Simulation summary

cubic MgTe [F4̄3m], (100) face by DFT-r2SCAN -> surface energy 0.55 J/m²
monoclinic BaSrGa₂Se₅ [C2/c] by DFT-r2SCAN -> volume 29.2 Å³ per atom
tetragonal Fe₂SeS [P4mm] by r2SCAN+rVV10 -> gap slope with pressure -70.2 meV/GPa, calculated gap slope with log volume 1.79 eV, calculated least direct gap slope with log volume 1.37 eV, log moment slope with log volume 0.20, hydrostatic bulk modulus 25.6 GPa
rhombohedral Nb₂W₃Mo₂ [R3̄m] by DFT-r2SCAN -> mean Bader charge (Nb) 0.74 e, mean Bader charge (W) -0.38 e, mean Bader charge (Mo) -0.17 e
tetragonal CaLaIn₂ [I4/mmm] by DFT-r2SCAN -> elastic constant (C11) 82.5 GPa, elastic constant (C12) 16.0 GPa, elastic constant (C13) 37.7 GPa, elastic constant (C33) 73.2 GPa, elastic constant (C44) 29.1 GPa, elastic constant (C66) 28.0 GPa
La4Fe6O15 [Cm] by the RPA on the spins' coupling (on r2SCAN+U's orbitals) -> lead of parallel spins by the RPA -162 meV per magnetic atom
La2MnZnC [P4/mmm] by DFT-r2SCAN -> width of hyperbolic range 0.00 eV, mean interband ε2 from 800 to 2500 nm 33
Ta2VN5 [P-1] by DFT-r2SCAN -> density 8.12 g/cm³, cohesive energy 6.63 eV/atom
tetragonal NbVRu [I4mm] by r2SCAN+SOC -> volume 14.9 Å³ per atom
ilmenite NaBiO3 [R-3] by r2SCAN + spin-orbit coupling -> valence spin splitting 0.00 meV, valence spin splitting coefficient α 0.00 eV Å, conduction spin splitting 0.00 meV, conduction spin splitting coefficient α 0.00 eV Å
SrPt4P6 [C2/c] by r2SCAN + spin-orbit coupling (remark: The undoped crystal's own electrons and holes change the coefficient by 10 μV/K or more up to 10¹⁸ per cm³ at 600 K and up to 10¹⁹ at 900 K, and the second set's often at heavier doping and lower temperature too. Those values, of which some even have their sign reversed, hang on the gap, and on giving electrons and holes the same relaxation time. r2SCAN usually makes a gap too narrow. HSE06 gives these bands a gap of 0.84 eV) -> undoped conductivity over relaxation time (300 K) 4.6e-05 ×10¹⁸ per Ω m s, undoped conductivity over relaxation time (600 K) 0.035 ×10¹⁸ per Ω m s, undoped conductivity over relaxation time (900 K) 0.40 ×10¹⁸ per Ω m s
monoclinic Sr₂Cu₆ZnAl [C2/m] by DFT-r2SCAN -> interband ε2 (3 eV) 5.9, interband ε2 (5 eV) 4.0
monoclinic Sr₂CaUP₄ [P2/m] by r2SCAN+rVV10 -> volume 25.5 Å³ per atom
amorphous Te-Ge-As (25 at.% Ge and 15 at.% As, balance Te) by r2SCAN+rVV10 (remark: a learned potential made the glass; its conductivities tend to be high) -> Cahill-Pohl minimum thermal conductivity at 300 K 0.25 W/(m K), Cahill-Pohl minimum thermal conductivity at high temperature 0.26 W/(m K), longitudinal speed of sound 2.28 km/s, transverse speed of sound 1.23 km/s
Hf4CoPd5Sn4 [P-42m], double counting: fixed, bands: r2scan, kelvin: 600 by r2SCAN+DMFT at 600 K with a fixed double counting -> magnetic ions' share of the states at the poorer edge of the gap by DMFT, taken as 0 if there is no gap or a wide band sets it 0.00 %
tetragonal Ba₂CuScO₄ [P4/mmm] by PBEsol, with HSE06's band energies -> acoustic phonons' share of the electrons' resistance, to the nearest 5% 5 %, momentum relaxation time of electrons 9 fs, electron mobility from full matrix elements, along the best axis 10 cm²/(V s), size of the Seebeck coefficient with 10¹⁸ electrons per cm³, by that model 560 μV/K, electrons' density-of-states mass on HSE06's bands 2.38 mₑ, electron mobility in the basal plane, where the crystal is tetragonal, trigonal or hexagonal 10 cm²/(V s)
hexagonal LaPdZn [P6̄2m] by DFT-r2SCAN -> volume 21.8 Å³ per atom
cubic Ir₃InB [Pm3̄m] by DFT-r2SCAN -> reflectance (450 nm) 50 %, reflectance (550 nm) 58 %, reflectance (633 nm) 49 %, reflectance (650 nm) 50 %
monoclinic Ag₂Co₂GeO₆ [C2/m] by r2SCAN+U -> field gradient Vzz (Ge) 3.94 ×10²¹ V/m², field gradient's asymmetry (Ge) 0.39, quadrupole coupling size (Ge) 18.7 MHz, highest NQR line (Ge) 3.07 MHz
monoclinic C₁₆H₁₁BrO [Pc] by r2SCAN+rVV10 -> distance to the next valence band 0.00 eV
SnGeO2 [P4mm], -1.5% biaxial strain in the (001) plane by rVV10 (remark: doubtful) -> lowest optical phonon at the zone centre (negative if imaginary) 91.29 cm⁻¹
Rb2(N3)I [P4/mbm] by r2SCAN+rVV10 (remark: without LO-TO splitting) -> top optical phonon 2106 cm⁻¹
orthorhombic Sr₂SnTe₃ [Immm] by r2SCAN+rVV10 shifted to the HSE06 gap -> refractive index at long wavelengths 3.09, electronic permittivity 9.53, birefringence at long wavelengths 0.616, birefringence at 589 nm 1.115, onset of direct absorption at 1 per μm 1.67 eV
triclinic CsPbPuCl₆ [P1] by r2SCAN+rVV10 -> sizes of spin moments (with spin-orbit coupling, Pu) 4.53 μB, net spin moment (with spin-orbit coupling) 4.85 μB per formula unit
ScTi3Co3Pd9 [R-3m], double counting: fixed, bands: pbesol, kelvin: 600 by PBEsol+DMFT at 600 K with a fixed double counting -> magnetic ions' share of the states at the poorer edge of the gap by DMFT, taken as 0 if there is no gap or a wide band sets it 0.00 %
Os2Be17 [R-3m] by DFT-r2SCAN -> volume 8.2 Å³ per atom
trigonal Al₂Am₆SiS₁₄ [P3] by DFT-r2SCAN -> mean Bader charge (Al) 2.35 e, mean Bader charge (Am) 1.80 e, mean Bader charge (Si) 2.72 e, mean Bader charge (S) -1.30 e
Y7Pt2Se2 [Imm2], (010) surface, 22.6 Å film by r2SCAN+SOC -> density of states within about 0.2 eV of the Fermi level 0.839 states/eV per atom
Ba3Al4O9 [P-1] by DFT-r2SCAN -> highest polar longitudinal frequency 890 cm-1
rhombohedral Cd₂TeS [R3m] by HSE06 + spin-orbit coupling -> undoped Seebeck coefficient (a, 300 K) -149 μV/K, undoped Seebeck coefficient (a, 600 K) -85 μV/K, undoped Seebeck coefficient (a, 900 K) -67 μV/K, undoped Seebeck coefficient (c, 300 K) -1031 μV/K, undoped Seebeck coefficient (c, 600 K) -587 μV/K, undoped Seebeck coefficient (c, 900 K) -435 μV/K
tetragonal LaZrGe [I4/mmm] by DFT-r2SCAN -> volume 26.0 Å³ per atom
cubic LuBe₁₃ [Fm3̄c] by DFT-r2SCAN -> nearest neighbours (Be–Be) 2.13 Å, nearest neighbours (Lu–Be) 2.96 Å